Simulation summary

## barium zincate (R3̄m, rhombohedral)
PBEsol results
conventional cell volume (hexagonal axes, Z = 3): 260.5 Å³

## Ca3AgSn2 (P4/mmm)
PBEsol results
conventional cell volume: 156.4 Å³
number of atoms in the cell: 6
volume per atom: 26.07 Å³

## lithium bromide (Pm3̄m, cubic)
PBE+D3(BJ) results
conventional cell volume: 41.81 Å³
number of atoms in the cell: 2

## NiTa₂O₄Se₂ (Amm2, orthorhombic)
r2SCAN+rVV10 results
conventional cell volume (18 atoms): 278.3 Å³

## Pb₂RhZr₆ (P6̄2m, hexagonal)
r²SCAN results
conventional cell volume: 202.1 Å³
number of atoms in the cell: 9
volume per atom: 22.46 Å³

## AlCd₂LiTe₄ (I4̄2m, tetragonal)
HSE06+D3 results
conventional cell volume: 490.2 Å³
number of formula units Z: 2

## Ti2WB6 (P6/mmm)
r²SCAN results
conventional cell volume (9 atoms): 76.59 Å³
volume per atom: 8.510 Å³

## YbCO (C2/m, monoclinic)
r2SCAN+rVV10 results
conventional cell volume (Z = 4): 159.5 Å³

## ordered GeS₀.₅Se₀.₅ (Pmc2₁, orthorhombic)
rev-vdW-DF2 results
conventional cell volume (8 atoms): 177.6 Å³

## MgPd2Sn2 (Pmmn)
r²SCAN results
conventional cell volume: 197.0 Å³
number of formula units Z: 2

## AgSrAs (P6₃/mmc, hexagonal)
r2SCAN+rVV10 results
conventional cell volume (Z = 2): 146.7 Å³

## TiZrSnSrO₆ (F4̄3m, cubic)
MACE-MPA-0 (machine-learned potential) results
conventional cell volume (40 atoms): 537.6 Å³